Simulation summary

r2SCAN predicts that AlSbO4 (P2/c) (temperature: 300, carriers: electrons, doping: 19) has an AMSET-calculated n-type mobility at 300 K along the axis with the second-highest mobility of 267 cm²/Vs, a fraction of electron scattering due to polar phonons in the pure crystal at 300 K of 89 %, an electron drift mobility μ computed using AMSET at a carrier density of 10¹⁹ cm⁻³ and 300 K of 133 cm²/Vs, an AMSET n-type conductivity at 300 K for n = 10¹⁹ cm⁻³ of 212 S/cm, a deformation potential constant E1 for electrons of 9.3 eV and a high-frequency dielectric constant used as input to AMSET of 3.8.
r2SCAN gives LuCuCd₂Se₄ (P3m1, No. 156) (temperature: 300, carriers: electrons, doping: 19) an AMSET-calculated n-type mobility at 300 K along the axis with the second-highest mobility of 276 cm²/Vs, a fraction of electron scattering due to polar phonons in the pure crystal at 300 K of 98 %, a Fröhlich scattering rate for electrons in the pristine material at 300 K of 39.2 per ps, an AMSET n-type conductivity at 300 K for n = 10¹⁹ cm⁻³ of 525 S/cm, a deformation potential constant E1 for electrons of 3.9 eV and a high-frequency dielectric constant used as input to AMSET of 7.4.
r2SCAN gives SrZn₄O₅ (Amm2, No. 38) (temperature: 300, carriers: electrons, doping: 19) an AMSET-calculated n-type mobility at 300 K along the axis with the second-highest mobility of 135 cm²/Vs, a fraction of electron scattering due to polar phonons in the pure crystal at 300 K of 74 %, an electron drift mobility μ computed using AMSET at a carrier density of 10¹⁹ cm⁻³ and 300 K of 127 cm²/Vs, an AMSET n-type conductivity at 300 K for n = 10¹⁹ cm⁻³ of 203 S/cm, a zT_max (n-type, 300 K, assumed κ_lat) of 0.09 and a deformation potential constant E1 for electrons of 3.9 eV.